[MACE-MPA-0+D3(BJ) (machine-learned potential)] ordered Sb2Se1.5Te1.5 [P-1]: cell volume V (10 atoms) = 293.1 Å³
[SevenNet-l3i5 (machine-learned potential)] YCuAl2 [Cmcm] (remark: doubtful: it relaxed to a cell whose proportions differ from the given one's by over 8%): cell volume V = 294.7 Å³, number of atoms in the cell = 16, volume per atom = 18.42 Å³
[MACE-MPA-0 (machine-learned potential)] SrLaCo [Cmcm] (remark: doubtful: it relaxed to a cell whose proportions differ from the given one's by over 8%): cell volume V = 400.9 Å³, number of atoms in the cell = 12
[MACE-MPA-0 (machine-learned potential)] CaCuOSe [Cmcm] (remark: doubtful: it relaxed to a cell whose proportions differ from the given one's by over 8%): cell volume V = 267.1 Å³, number of atoms in the cell = 16